First-principles data

At the DFT-r2SCAN level, BaLaPd2In4 [Amm2] shows a La quadrupolar coupling constant C_Q (absolute value) of 62.6 MHz and a highest nuclear quadrupole resonance frequency of lanthanum of 13.2 MHz. According to DFT-r2SCAN, CaMnIn5 [P4/mmm] has a Mn quadrupolar coupling constant C_Q (absolute value) of 8.19 MHz and a highest nuclear quadrupole resonance frequency of manganese of 2.46 MHz. According to DFT-r2SCAN, LaMgPd4Al2 [R-3m] has a Mg quadrupolar coupling constant C_Q (absolute value) of 1.26 MHz, a highest nuclear quadrupole resonance frequency of magnesium of 0.377 MHz, an aluminum electric field gradient (V_zz) of 1.65 ×10²¹ V/m², a (V_xx − V_yy)/V_zz at the Al site of 0.00, an Al quadrupolar coupling constant C_Q (absolute value) of 5.85 MHz and a highest nuclear quadrupole resonance frequency of aluminum of 1.76 MHz. According to DFT-r2SCAN, VNi14Ge [P4/mmm] has a Ge quadrupolar coupling constant C_Q (absolute value) of 1.13 MHz and a highest nuclear quadrupole resonance frequency of germanium of 0.188 MHz. According to DFT-r2SCAN, BaMg2In [P4/nmm] has an In quadrupolar coupling constant C_Q (absolute value) of 35.1 MHz and a highest nuclear quadrupole resonance frequency of indium of 5.85 MHz. At the DFT-r2SCAN level, ZrPtAl [Pnma] shows an Al quadrupolar coupling constant C_Q (absolute value) of 4.33 MHz and a highest nuclear quadrupole resonance frequency of aluminum of 1.25 MHz. According to r2SCAN+rVV10, C10H12CoN2O8S2 [C2/c] has a Co quadrupolar coupling constant C_Q (absolute value) of 126 MHz, a highest nuclear quadrupole resonance frequency of cobalt of 24.9 MHz, a sulfur electric field gradient (V_zz) of 1.11 ×10²¹ V/m², a (V_xx − V_yy)/V_zz at the S site of 0.82, a S quadrupolar coupling constant C_Q (absolute value) of 1.86 MHz and a highest nuclear quadrupole resonance frequency of sulfur of 1.03 MHz. According to DFT-r2SCAN, SrZrO3 [C2/m] has a Zr quadrupolar coupling constant C_Q (absolute value) of 24.0 MHz and a highest nuclear quadrupole resonance frequency of zirconium of 6.51 MHz. According to DFT-r2SCAN, La2ZnIrO6 [R-3] has a Zn quadrupolar coupling constant C_Q (absolute value) of 5.55 MHz, a highest nuclear quadrupole resonance frequency of zinc of 1.64 MHz, an oxygen electric field gradient (V_zz) of 9.31 ×10²¹ V/m², a (V_xx − V_yy)/V_zz at the O site of 0.20, an O quadrupolar coupling constant C_Q (absolute value) of 5.76 MHz and a highest nuclear quadrupole resonance frequency of oxygen of 1.72 MHz. At the DFT-r2SCAN level, CaPd2Ge [Cmcm] shows a Pd quadrupolar coupling constant C_Q (absolute value) of 65.5 MHz, a highest nuclear quadrupole resonance frequency of palladium of 19.6 MHz, a germanium electric field gradient (V_zz) of -2.11 ×10²¹ V/m², a (V_xx − V_yy)/V_zz at the Ge site of 0.92, a Ge quadrupolar coupling constant C_Q (absolute value) of 10.0 MHz and a highest nuclear quadrupole resonance frequency of germanium of 1.55 MHz. According to DFT-r2SCAN, HfPd2Au [P4/mmm] has a Pd quadrupolar coupling constant C_Q (absolute value) of 103 MHz and a highest nuclear quadrupole resonance frequency of palladium of 30.8 MHz. At the DFT-r2SCAN level, Ba2Rh4Sb3As [P-4m2] shows an As quadrupolar coupling constant C_Q (absolute value) of 94.8 MHz and a highest nuclear quadrupole resonance frequency of arsenic of 47.4 MHz.